* Ba2HOBr (Cmme): r²SCAN+rVV10 cell volume V (Z = 4) 514.2 Å³
* Mo5Ni3P4 (Pm): DFT-r2SCAN cell volume 153.1 Å³, number of atoms in the cell 12, volume per atom 12.76 Å³
* ThCoSb (F-43m): DFT-r2SCAN unit cell volume (12 atoms) 274.7 Å³
* gamma-indium monoselenide: r²SCAN+D4 unit cell volume (hexagonal axes, 12 atoms) 357.9 Å³, volume per atom 29.83 Å³
* monoclinic digallium triselenide: DFT-r2SCAN unit cell volume 506.5 Å³, number of atoms in the cell 20
* GdBiSO2 (Cm): DFT-PBEsol cell volume V 396.7 Å³, number of atoms in the cell 20
* Al4NP2As (Pm): TPSSh conventional cell volume 143.9 Å³, number of atoms in the cell 8, volume per atom 17.99 Å³
* ScZrPSe (R3m): DFT-r2SCAN cell volume V (hexagonal axes, 12 atoms) 236.5 Å³
* PdAg3Zn4 (P4/mmm): DFT (LDA) unit-cell volume (Z = 1) 114.6 Å³
* BiGaO3 (Cm): vdW-DF3-opt2 cell volume 131.5 Å³, number of atoms in the cell 10
* Hf3NbO8 (I-42m): MACE-MPA-0 (machine-learned potential) cell volume V 269.0 Å³, number of formula units Z 2
* Ac3Pt4Ge4 (C2/m): DFT-PBEsol volume of the unit cell 486.6 Å³, number of atoms in the cell 22
* Li3AuO3 (P42/mnm): DFT-r2SCAN volume of the conventional unit cell (28 atoms) 295.4 Å³, volume per atom 10.55 Å³
* PbSi2Ge3 (P3m1): DFT (LDA) cell volume V 277.4 Å³, number of atoms in the cell 12, volume per atom 23.12 Å³
* MnCo (Pm-3m): DFT-r2SCAN cell volume V 22.94 Å³, number of formula units Z 1, volume per atom 11.47 Å³
* TiRhAg2Al8 (P422): r²SCAN+D3(BJ)-ATM volume of the conventional unit cell 202.0 Å³, number of atoms in the cell 12, volume per atom 16.83 Å³